CaCl2-type CaBr2 in Pnnm was studied in rev-vdW-DF2, where its conventional cell volume (Z = 2) equals 192.8 Å³.

Within MACE-MPA-0 (machine-learned potential), MoMnCu6 in No. 187 (remark: not the ground state) is found to have a conventional cell volume (8 atoms) of 103.3 Å³ and a volume per atom of 12.91 Å³.

SrCuSi in P4/nmm was studied in TPSS, where its conventional cell volume (Z = 2) equals 129.6 Å³.

Within DFT-r2SCAN, NiMoO3 in No. 63 is found to have a conventional cell volume of 197.8 Å³ and a number of formula units Z of 4.

ZrCrN2 in No. 164 was studied in DFT-r2SCAN (remark: not the ground state), where its conventional cell volume equals 43.16 Å³, its number of formula units Z equals 1 and its volume per atom equals 10.79 Å³.

Within DFT-r2SCAN, Ni13Al2Te5 in No. 87 is found to have a conventional cell volume (80 atoms) of 1334 Å³.

Within DFT-PBEsol, CsRbPdSe2 in No. 44 is found to have a conventional cell volume (10 atoms) of 300.1 Å³.

Ta2HfB6 in No. 191 was studied in SevenNet-0 (machine-learned potential), where its conventional cell volume equals 85.33 Å³ and its number of atoms in the cell equals 9.

AgAuZnSiS4 in I-4 was studied in DFT-r2SCAN, where its conventional cell volume (16 atoms) equals 328.7 Å³.

orthorhombic ZnGeN2 in Pna21 was studied in SOGGA11, where its conventional cell volume equals 181.2 Å³ and its number of atoms in the cell equals 16.

Within SevenNet-0 (machine-learned potential), CsLiTiF6 in No. 149 is found to have a conventional cell volume of 161.4 Å³ and a number of formula units Z of 1.

Within PBE+D3(BJ), SnHfNb2S8 in No. 156 is found to have a conventional cell volume (12 atoms) of 242.6 Å³ and a volume per atom of 20.21 Å³.